Simulation summary

Crystal, Space group, Functional, Remark, Result, expt.
LaPdAg, P-62m, r²SCAN, -, formation energy relative to the convex hull 13 meV per atom; cohesive energy of the solid 4.26 eV atom⁻¹; DOS at the Fermi level 0.53 per eV per atom; band-structure Sommerfeld coefficient γ_band 3.72 mJ/(mol K²); volumetric mass density 8.56 g cm⁻³, -
MnNb₂, "I4/mmm, no. 139", r²SCAN, -, formation energy relative to the convex hull 82 meV per atom; cohesive energy of the solid 5.30 eV atom⁻¹; DOS at the Fermi level 0.47 per eV per atom; band-structure Sommerfeld coefficient γ_band 3.36 mJ/(mol K²); volumetric mass density 8.55 g cm⁻³, -
LaPt₃S₄, "Pm3̄n, no. 223", r²SCAN, -, formation energy relative to the convex hull 49 meV per atom; cohesive energy of the solid 5.18 eV atom⁻¹; DOS at the Fermi level 0.45 per eV per atom; band-structure Sommerfeld coefficient γ_band 8.56 mJ/(mol K²); volumetric mass density 9.27 g cm⁻³; spin-orbit-corrected formation energy per atom -1.056 eV atom⁻¹, -
BrHORb₂, "P2₁/m, no. 11", r²SCAN+rVV10, -, isochoric heat capacity CV at T = 50 K 54.5 J/(mol K); isochoric heat capacity CV at T = 100 K 81.0 J/(mol K); isochoric heat capacity CV at T = 200 K 99.0 J/(mol K); isochoric heat capacity CV at T = 298 K 106.5 J/(mol K); isochoric heat capacity CV at T = 600 K 113.5 J/(mol K); isochoric heat capacity CV at T = 1000 K 116.5 J/(mol K), -
Ir₂Sn₂Sr, "I4/mmm, no. 139", r²SCAN, -, formation energy relative to the convex hull 49 meV per atom; cohesive energy of the solid 4.99 eV atom⁻¹; DOS at the Fermi level 0.28 per eV per atom; band-structure Sommerfeld coefficient γ_band 3.30 mJ/(mol K²); volumetric mass density 10.44 g cm⁻³; spin-orbit-corrected formation energy per atom -0.454 eV atom⁻¹, -
CdTe, -, "r²SCAN+rVV10, quasi-harmonic to first order, at constant pressure, with the electrons' part, if any", -, "CP (r²SCAN, T = 300 K) 48.8 J/(mol K)", "heat capacity 49.2 J/(mol K) (cubic, 300 K)"
As₄Co₃Rh, "Pm, no. 6", r²SCAN, -, formation energy relative to the convex hull 56 meV per atom; cohesive energy of the solid 4.15 eV atom⁻¹; DOS at the Fermi level 0.30 per eV per atom; band-structure Sommerfeld coefficient γ_band 5.68 mJ/(mol K²); volumetric mass density 8.67 g cm⁻³, -
Pt₂Ti₃Zn₂, "Cmmm, no. 65", r²SCAN, -, formation energy relative to the convex hull 64 meV per atom; cohesive energy of the solid 4.71 eV atom⁻¹; DOS at the Fermi level 0.48 per eV per atom; band-structure Sommerfeld coefficient γ_band 7.98 mJ/(mol K²); volumetric mass density 10.44 g cm⁻³; spin-orbit-corrected formation energy per atom -0.657 eV atom⁻¹, -
Al₄Co₆CuRu, "I4mm, no. 107", PBEsol+DMFT, -, electronic specific-heat coefficient γ 134.3 mJ/(mol K²), -
Y6ZnTe5, C2/m, r²SCAN+rVV10, -, formation energy relative to the convex hull 0.0 meV per atom; cohesive energy of the solid 4.77 eV atom⁻¹; DOS at the Fermi level 0.36 per eV per atom; band-structure Sommerfeld coefficient γ_band 10.3 mJ/(mol K²); volumetric mass density 5.99 g cm⁻³; spin-orbit-corrected formation energy per atom -1.405 eV atom⁻¹, -
Pt₃Rh₄, "Imm2, no. 44", PBEsol+DMFT, -, electronic specific-heat coefficient γ 31.857 mJ/(mol K²), -
CuS₄W, "P2/c, no. 13", PBEsol+DMFT, -, electronic specific-heat coefficient γ 7.902 mJ/(mol K²), -
Cu₂GaY₃, "P4/mmm, no. 123", r²SCAN, -, formation energy relative to the convex hull 51 meV per atom; cohesive energy of the solid 4.20 eV atom⁻¹; DOS at the Fermi level 0.63 per eV per atom; band-structure Sommerfeld coefficient γ_band 8.94 mJ/(mol K²); volumetric mass density 5.98 g cm⁻³, -
Ni₃Ga:Sb (2 Sb_Ga per 5 Ga sites), -, r²SCAN, -, (V_compound − V_elements)/V_elements -16.3 %; formation enthalpy -0.212 eV/atom; E_hull (compound itself excluded from the hull) 0.0052 eV/atom, -
glassy Al₂₉.₉Si₈.₄O₆₁.₇, -, r²SCAN+rVV10, a learned potential made the glass, vibrational entropy at 300 K 1.58 k_B per atom; ZPVE 94.6 meV per atom, -
K₄O₄Th, "P1̄, no. 2", "r²SCAN, harmonic, at constant volume", -, harmonic heat capacity CV at 298 K (r2SCAN) 203.4 J/(mol K), -